formula & theory & remark & electron barrier [eV] \\
\hline
amorphous Sc0.8Sn0.2O1.6 on 4H-SiC & r2SCAN with hybrid band edges & a learned potential made the glass; this method failed a lab check: barrier for electrons & 0.489 \\